formula, symmetry, case, functional, remark, result
cubic PdCa₃Ba, Pm3̄m, -, PET-OMAD-S (machine-learned potential), -, isotropic shear modulus μ (Hill approximation) 12.71 GPa; Young's modulus E in the Hill approximation 32.73 GPa; C11 48.28 GPa; C12 14.30 GPa; C44 10.45 GPa; VRH Poisson's ratio 0.287
tetragonal Hf₂CuSb₃, P4̄m2, -, PET-OMAD-S (machine-learned potential), -, isotropic shear modulus μ (Hill approximation) 42.28 GPa; Young's modulus E in the Hill approximation 110.7 GPa; C11 127.9 GPa; C12 76.53 GPa; C13 75.94 GPa; C33 164.0 GPa
orthorhombic ordered Sn₀.₂₅Ge₀.₇₅O₂, Cmmm, -, r²SCAN, -, isotropic shear modulus μ (Hill approximation) 131.8 GPa; Young's modulus E in the Hill approximation 333.9 GPa; VRH Poisson's ratio 0.266; aggregate compressional wave velocity VP 8.032 km s⁻¹; transverse elastic wave velocity in the polycrystal 4.533 km s⁻¹
CuInSTe, I212121, -, r²SCAN, -, isotropic shear modulus μ (Hill approximation) 23.23 GPa; Young's modulus E in the Hill approximation 61.61 GPa; VRH Poisson's ratio 0.326; aggregate compressional wave velocity VP 4.046 km s⁻¹; transverse elastic wave velocity in the polycrystal 2.056 km s⁻¹
cubic Cu₄CoHf, F4̄3m, -, MACE-MPA-0 (machine-learned potential), -, isotropic shear modulus μ (Hill approximation) 62.37 GPa; Young's modulus E in the Hill approximation 165.0 GPa; C11 246.8 GPa; C12 109.2 GPa; C44 58.40 GPa; VRH Poisson's ratio 0.323
orthorhombic ordered Mg₀.₂Cd₀.₄Zn₀.₄O, Imm2, -, PET-OMat-S (machine-learned potential), -, isotropic shear modulus μ (Hill approximation) 32.54 GPa; Young's modulus E in the Hill approximation 88.78 GPa; VRH Poisson's ratio 0.364; aggregate compressional wave velocity VP 5.294 km s⁻¹; transverse elastic wave velocity in the polycrystal 2.448 km s⁻¹; Debye temperature derived from elastic moduli 340.1 K
WCo3Si5, I-4m2, -, PET-OMat-S (machine-learned potential), -, isotropic shear modulus μ (Hill approximation) 72.68 GPa; Young's modulus E in the Hill approximation 191.5 GPa; C11 288.6 GPa; C12 104.3 GPa; C13 131.5 GPa; C33 260.9 GPa
tetragonal ZrHf₃CN₃, I4mm, -, PET-OMat-S (machine-learned potential), -, isotropic shear modulus μ (Hill approximation) 154.0 GPa; Young's modulus E in the Hill approximation 382.0 GPa; C11 517.2 GPa; C12 113.3 GPa; C13 113.2 GPa; C33 493.3 GPa
trigonal TiTa₂SiC₄, P3m1, -, PET-OMAD-S (machine-learned potential), -, isotropic shear modulus μ (Hill approximation) 77.00 GPa; Young's modulus E in the Hill approximation 204.2 GPa; C11 308.8 GPa; C12 133.6 GPa; C13 134.9 GPa; C33 338.7 GPa
rhombohedral ScBi₃Se₃Te₃, R3m, -, PET-MAD-S 1.6+D3(BJ) (machine-learned potential), -, isotropic shear modulus μ (Hill approximation) 19.01 GPa; Young's modulus E in the Hill approximation 48.01 GPa; C11 71.38 GPa; C12 22.14 GPa; C13 20.38 GPa; C33 44.03 GPa
orthorhombic ordered Mg₀.₄Cd₀.₂Zn₀.₄O, Imm2, -, PET-OMat-S (machine-learned potential), -, isotropic shear modulus μ (Hill approximation) 37.95 GPa; Young's modulus E in the Hill approximation 102.5 GPa; VRH Poisson's ratio 0.350; aggregate compressional wave velocity VP 5.921 km s⁻¹; transverse elastic wave velocity in the polycrystal 2.844 km s⁻¹; Debye temperature derived from elastic moduli 403.2 K
tetragonal Li₄Lu, I4/m, -, PET-OMAD-S (machine-learned potential), -, isotropic shear modulus μ (Hill approximation) 9.47 GPa; Young's modulus E in the Hill approximation 24.13 GPa; C11 30.59 GPa; C12 6.85 GPa; C13 11.23 GPa; C33 45.28 GPa
trigonal Zn₆CuCa₂, P3̄m1, -, PBEsol, -, isotropic shear modulus μ (Hill approximation) 15.30 GPa; Young's modulus E in the Hill approximation 42.54 GPa; C11 94.40 GPa; C12 38.52 GPa; C13 59.76 GPa; C33 80.17 GPa
Pb2HgSnTe4, P2/m, -, SevenNet-l3i5 (machine-learned potential), -, isotropic shear modulus μ (Hill approximation) 17.21 GPa; Young's modulus E in the Hill approximation 44.91 GPa; VRH Poisson's ratio 0.305; aggregate compressional wave velocity VP 2.808 km s⁻¹; transverse elastic wave velocity in the polycrystal 1.487 km s⁻¹; Debye temperature derived from elastic moduli 154.0 K
MnAu3Mg, P21/m, -, SevenNet-0 (machine-learned potential), -, isotropic shear modulus μ (Hill approximation) 17.50 GPa; Young's modulus E in the Hill approximation 49.66 GPa; VRH Poisson's ratio 0.419; aggregate compressional wave velocity VP 3.139 km s⁻¹; transverse elastic wave velocity in the polycrystal 1.174 km s⁻¹; Debye temperature derived from elastic moduli 152.7 K
tetragonal ordered In₀.₅Ga₀.₅As, P4̄m2, in the InGaSb₂ lattice, r²SCAN, -, isotropic shear modulus μ (Hill approximation) 24.64 GPa; Young's modulus E in the Hill approximation 49.50 GPa; C11 50.34 GPa; C12 -3.85 GPa; C13 2.48 GPa; C33 47.03 GPa
orthorhombic ordered Zn₀.₅Hg₀.₅Se₀.₂₅Te₀.₇₅, Pmm2, -, PET-OMat-S (machine-learned potential), -, isotropic shear modulus μ (Hill approximation) 17.33 GPa; Young's modulus E in the Hill approximation 45.32 GPa; highest Gamma-point phonon wavenumber of the calculated cell 166.4 1/cm; VRH Poisson's ratio 0.307; aggregate compressional wave velocity VP 3.086 km s⁻¹; transverse elastic wave velocity in the polycrystal 1.627 km s⁻¹
orthorhombic NiTa₅ZrGe₂, Amm2, -, PET-OMat-S (machine-learned potential), -, isotropic shear modulus μ (Hill approximation) 78.54 GPa; Young's modulus E in the Hill approximation 205.8 GPa; highest Gamma-point phonon wavenumber of the calculated cell 269.8 1/cm; ΔH_mix relative to Zr₆NiGe₂ (P6̄2m) and Ta₆NiGe₂ (P6̄2m) 39.82 meV atom⁻¹; VRH Poisson's ratio 0.310; aggregate compressional wave velocity VP 4.705 km s⁻¹
tetragonal Hf₂Mn₂CSi₂, I4/mmm, -, PET-OMat-S (machine-learned potential), -, isotropic shear modulus μ (Hill approximation) 98.65 GPa; Young's modulus E in the Hill approximation 247.6 GPa; C11 307.5 GPa; C12 132.5 GPa; C13 72.67 GPa; C33 345.5 GPa
tetragonal GaY₂Si₂, P4/mbm, -, PBEsol, -, isotropic shear modulus μ (Hill approximation) 55.06 GPa; Young's modulus E in the Hill approximation 135.0 GPa; C11 112.8 GPa; C12 55.70 GPa; C13 61.87 GPa; C33 170.1 GPa
NbO, P4/nmm, -, SevenNet-0 (machine-learned potential), doubtful: the cell is unstable against strain in DFT, isotropic shear modulus μ (Hill approximation) 44.66 GPa; Young's modulus E in the Hill approximation 125.1 GPa; C11 300.8 GPa; C12 238.3 GPa; C13 144.3 GPa; C33 262.1 GPa
orthorhombic WTa₇, Cmmm, -, PET-MAD-S 1.6 (machine-learned potential), -, isotropic shear modulus μ (Hill approximation) 41.93 GPa; Young's modulus E in the Hill approximation 114.7 GPa; VRH Poisson's ratio 0.368; aggregate compressional wave velocity VP 3.447 km s⁻¹; transverse elastic wave velocity in the polycrystal 1.575 km s⁻¹; Debye temperature derived from elastic moduli 202.4 K
trigonal PbMg₂S₃, P3̄m1, -, MACE-MPA-0 (machine-learned potential), -, isotropic shear modulus μ (Hill approximation) 36.20 GPa; Young's modulus E in the Hill approximation 91.50 GPa; C11 106.9 GPa; C12 42.79 GPa; C13 41.08 GPa; C33 117.4 GPa
Sn2Si3Ge5, R3m, -, PET-OMAD-S (machine-learned potential), -, isotropic shear modulus μ (Hill approximation) 30.89 GPa; Young's modulus E in the Hill approximation 79.44 GPa; C11 107.1 GPa; C12 40.48 GPa; C13 35.31 GPa; C33 120.3 GPa